DFT results

DFT (r2SCAN) gives BaY4Si5O17 [P21/m, #11] a frequency of the strongest IR mode of 893 cm^-1, an intensity of the strongest IR band of 3142 km/mol, a total integrated IR intensity of 21881 km/mol and a max. polar LO freq. of 1137 cm^-1.
r2SCAN+rVV10 gives K2SrCeSe4 [P2/m, #10] a centroid of the occupied Se 4p PDOS (E_VBM = 0) of -1.17 eV.
DFT (r2SCAN) gives ordered H2Mg0.5Cd0.5O2 [P1, #1] an average high-frequency dielectric constant of 2.885 and a n_∞ (orientational average) of 1.698.
DFT (r2SCAN) gives Ni5Pt6Ga [Immm, #71] a saturation magnetisation μ_0M_s of 0.45 T and a spin polarisation at the Fermi level of -64 %.
r2SCAN + spin-orbit coupling gives electrons in SrAs2O6 [P-31m] an absolute Seebeck coefficient S(T = 900 K) at doping level N = 1e+18 cm⁻³ of -544 uV/K, an absolute Seebeck coefficient S(T = 900 K) at doping level N = 1e+19 cm⁻³ of -347 uV/K and an absolute Seebeck coefficient S(T = 900 K) at doping level N = 1e+20 cm⁻³ of -164 uV/K.
DFT (r2SCAN) gives Cs2AgMgF6 [P4/mmm, #123] a formation enthalpy of -2.76 eV/atom.
r2SCAN with HSE06 band edges gives F at the O position (FO) in M-LiTa3O8 (site 8f at 0.15 0.05 0.06, in the growth that favours it most) (remark: further charges may be stable) a defect formation energy at mid-gap of -1.33 eV.
DFT (r2SCAN) gives LaBiO3 [R3c, #161] a clamped-ion dielectric permittivity ε(∞) of 5.09, a min. optical phonon freq. (Γ point) of 85 cm^-1, a highest zone-centre vibrational frequency including the LO shift of 548 cm^-1 and a mean infrared-active phonon frequency of 194 cm^-1.
r2SCAN+rVV10 predicts that ordered Rb1.5Li0.5NpS3 [C2/m, #12] has a volume per atom of 26.9 Å³ per atom.
r2SCAN+rVV10 gives RbScInTe3 [P21/m, #11] a principal component of the electric field gradient at the rubidium site of -2.03 ×10²¹ V/m², an EFG asymmetry parameter η at the Rb site of 0.58, a magnitude of the Rb quadrupole coupling constant of 6.55 MHz, a highest-frequency Rb NQR line of 3.46 MHz, a principal component of the electric field gradient at the scandium site of -1.11 ×10²¹ V/m² and an EFG asymmetry parameter η at the Sc site of 0.46.
hybrid DFT (HSE06) gives C at the N position (CN) in h-BN a net magnetic moment of the defect with charge +1 of 0 Bohr magnetons, a net magnetic moment of the defect with charge 0 of 1 Bohr magnetons and a net magnetic moment of the defect with charge -1 of 0 Bohr magnetons.
r2SCAN+rVV10 predicts that Cs2CdSnBr6 [Fm-3m, #225] has an E above hull of 11 meV/atom, an E_coh of 2.94 eV/atom, a calculated density of 4.53 g/cm3 and a SOC-corrected formation energy of -1.410 eV/atom.
r2SCAN+rVV10 gives Cs2Zn(CO3)2 [R-3m, #166] a conduction-band effective mass of 0.70 m₀.
DFT (r2SCAN) gives Na2TmReN4 [Pmn21, #31] a shortest Re–N distance of 1.79 angstrom, a shortest Tm–N distance of 2.14 angstrom and a shortest Na–N distance of 2.31 angstrom.
r2SCAN+rVV10 gives Y4BiAs2 [Cmcm, #63] an Y 4d partial density of states at the Fermi level per eV per Y atom of 0.76, a Bi 6s partial density of states at the Fermi level per eV per Bi atom of 0.004, a Bi 6p partial density of states at the Fermi level per eV per Bi atom of 0.083, an As 4s partial density of states at the Fermi level per eV per As atom of 0.004 and an As 4p partial density of states at the Fermi level per eV per As atom of 0.063.
hybrid DFT (HSE06) gives Bi4Ir2O11 [P-1, #2] a clamped-ion dielectric permittivity ε(∞) of 10.0, an optical index n of 3.17, an optical anisotropy Δn of 0.881, a below-bandgap Fresnel reflectance of 0.270 and an electronic contribution to the polarizability of 42.4 Å³ per formula unit.
hybrid DFT (HSE06) predicts that Gd2ZrO5 [Cmcm, #63] has a theoretical energy gap of 5.48 eV.
hybrid DFT (HSE06) gives VSi2 [Fddd] (remark: doubtful: it includes the strain energy of another functional's geometry) a formation enthalpy of -0.51 eV/atom. When VSi2 (hexagonal, P6222) is measured, the formation enthalpy is -125.6 kJ/mol.
DFT (PBEsol) predicts that VCrB4 [Pmma, #51] (on the lattice of VWB4) has a N(E) within ~0.4 eV of E_F of 0.545 states/eV per atom, a spin polarization P close to the Fermi level of 22.19 %, a G_VRH of 175.2 GPa, a Hill Young's modulus E_H of 404.1 GPa, a max. atomic spin moment m_s of 1.385 Bohr magnetons and a VRH Poisson's ratio of 0.153.
r2SCAN+rVV10 gives Na3SrEu2Bi3 [Amm2, #38] a net magnetic moment μ of 0.00 μ_B/atom.
DFT (r2SCAN) gives AuPt2Sn [P4/mmm] a volume per atom of 17.0 Å³ per atom.
PBEsol+DMFT predicts that RhPdO2 [R-3m] (-0.8% uniaxial strain along [0001]) has a maximum long-time d-shell magnetic moment in the paramagnetic phase of 0.084 Bohr magnetons, a maximum equal-time d-shell moment of 1.034 Bohr magnetons and a quasiparticle mass enhancement factor m*/m_b of 1.274.
DFT-LDA gives Y6InGa2P3 [C2/m, #12] (remark: doubtful: it includes the strain energy of another functional's geometry) a formation enthalpy of -1.07 eV/atom.
DFT (r2SCAN) gives FePtP [P4/nmm, #129] an Im ε_inter at ħω = 3 eV of 12 and an Im ε_inter at ħω = 5 eV of 11.
r2SCAN+rVV10 gives Y2NiSnSe6 [P21/c, #14] a calculated density of 6.33 g/cm3, an E_compound − E_competing phases of 97 meV/atom and an E_coh of 4.54 eV/atom.
r2SCAN + spin-orbit coupling gives ZrSe3 [Cmcm, #63] (remark: The undoped crystal's own electrons and holes change the coefficient by 10 μV/K or more up to 10¹⁹ per cm³ at 600 K and up to 10²⁰ at 900 K, and the second set's often at heavier doping and lower temperature too. Those values, of which some even have their sign reversed, hang on the gap, and on giving electrons and holes the same relaxation time. r2SCAN usually makes a gap too narrow) an electrical conductivity per relaxation time σ/τ of the undoped material at room temperature of 0.00020 ×10¹⁸ per Ω m s, an electrical conductivity per relaxation time σ/τ of the undoped material at 600 K of 0.088 ×10¹⁸ per Ω m s and an electrical conductivity per relaxation time σ/τ of the undoped material at 900 K of 0.85 ×10¹⁸ per Ω m s.
DD-RSH-CAM predicts that a H interstitial (H(i)) in HfSnS3 [Pnma, #62] has a transition level (+/-) above E_v of 1.45 eV and a transition level (+/-) below E_c of 0.37 eV.
DFT (PBEsol) predicts that ordered Cs0.5K0.25Rb0.25CaSb [I4mm, #107] (-0.5% uniaxial strain along [100]) has a lowest zone-center optical phonon frequency (negative if imaginary) of 37.11 cm^-1, an average high-frequency dielectric constant of 6.334 and a n_∞ (orientational average) of 2.517.
DFT (r2SCAN) gives SrCoZr2N4 [Cmcm, #63] a magnitude of the Co quadrupole coupling constant of 31.8 MHz, a highest-frequency Co NQR line of 6.18 MHz, a principal component of the electric field gradient at the zirconium site of 2.77 ×10²¹ V/m², an EFG asymmetry parameter η at the Zr site of 0.27, a magnitude of the Zr quadrupole coupling constant of 11.8 MHz and a highest-frequency Zr NQR line of 3.49 MHz.
DFT (r2SCAN) predicts that SrGaSn2 [C2/c, #15] has a 450 nm reflectance of 63 %, a 550 nm reflectance of 62 %, a 633 nm reflectance of 60 % and a 650 nm reflectance of 60 %.
DFT (r2SCAN) gives SrLaNi2Sb2 [P-3m1] an ω_p of 3.05 eV, an rms electron group velocity at E_F of 5.30 ×10⁵ m/s, a λ × ρ_0 of 28.9 ×10⁻¹⁶ Ω m², a ħω_p,min of 0.38 eV, an ω_p,max of 3.72 eV and a ρ × λ (best axis) of 19.4 ×10⁻¹⁶ Ω m².
r2SCAN+D3(BJ)-ATM gives TiTaPtAl3 [Amm2, #38] a N(E) within ~0.2 eV of E_F of 0.417 states/eV per atom.